Simulation summary

Calculations on the Sr₃Fe₂O₈ (001) surface (#12) (outermost layer Sr, subsurface 2 O, from the bulk band edges) with HSE06 hybrid DFT yield an E_vac − E_CBM of 2.68 eV.

Calculations on the Ag₂InGaTe₄ (001) surface (#82) (outermost layer half a layer of Te, subsurface AgIn, from the bulk band edges) with HSE06 hybrid DFT yield an E_vac − E_CBM of 3.76 eV.

With HSE06 hybrid DFT, we obtain for the body-centered tetragonal NbO₂ (100) surface (#88) (outermost layer O, subsurface O and Nb, from the bulk band edges) an E_vac − E_CBM of 3.54 eV.

With r2SCAN meta-GGA, we obtain for the SrCu₃O₄ (120) surface (#65) (outermost layer SrCu₃O₄, subsurface SrCu₃O₄, from the bulk band edges) an E_vac − E_CBM of 3.97 eV.

With HSE06 hybrid DFT, we obtain for the NdSBr (010) surface (#14) (outermost layer S, subsurface Br, from the bulk band edges) (remark: 4f levels left out) an E_vac − E_CBM of 3.74 eV.

With r2SCAN meta-GGA, we obtain for the Rb₂PdC₂ (213̄0) surface (#164) (outermost layer Rb, subsurface PdC₂, from the bulk band edges) an E_vac − E_CBM of 1.26 eV.

Calculations on the Cs₂ReFBr₅ (100) surface (#107) (film thickness 14.9 Å) with optPBE-vdW (remark: not the ground state) yield an E_vac − E_CBM of 4.78 eV.

With r2SCAN meta-GGA, we obtain for the Sr₂CuF₆ (001) surface (#64) (outermost layer half a layer of F, subsurface 2 F and Sr₂Cu, from the bulk band edges) an E_vac − E_CBM of 4.55 eV.

With HSE06 hybrid DFT, we obtain for the (10-11) surface of CaAs2O6 (P-31m) (ending in O over O and As, from the bulk band edges) an E_vac − E_CBM of 3.40 eV.

With vdW-DF3-opt2, we obtain for the ScTlGeCl₆ (112̄0) surface (#149) (film thickness 13.4 Å) an E_vac − E_CBM of 3.75 eV.

With HSE06 hybrid DFT, we obtain for the ordered AgCl₀.₅Br₀.₅ (110) surface (#122) (film thickness 4.2 Å) an E_vac − E_CBM of 3.51 eV.

Calculations on the (001) surface of Rb2AgVS4 (Fddd) (ending in Rb over 2 S, from the bulk band edges) with HSE06 hybrid DFT yield an E_vac − E_CBM of 2.63 eV.

With r2SCAN meta-GGA, we obtain for the K₄Ru(NO₂)₆ (0001) surface (#148) (outermost layer K, subsurface 3 O, from the bulk band edges) an E_vac − E_CBM of 1.62 eV.

Calculations on the PtS₂ (001) surface (#227) (film thickness 10.0 Å) with HISS+SOC yield an E_vac − E_CBM of 5.10 eV.

With HSE06 hybrid DFT, we obtain for the CrBr₂ (100) surface (#12) (outermost layer Br, subsurface Cr, from the bulk band edges) an E_vac − E_CBM of 3.60 eV.

With HSE06 hybrid DFT, we obtain for the BaW₂O₆ (001) surface (#12) (outermost layer half a layer of Ba, subsurface 3 O, from the bulk band edges) an E_vac − E_CBM of 0.40 eV.

Calculations on the CaFeOSe (010) surface (#36) (outermost layer Ca, subsurface Se, from the bulk band edges) with HSE06 hybrid DFT yield an E_vac − E_CBM of 1.63 eV.

Calculations on the (101) surface plane of UO₂(SeO₃) (#11) (outermost layer 2 O, subsurface 2 O and O, from the bulk band edges) with r2SCAN+rVV10 yield an E_vac − E_CBM of 5.38 eV.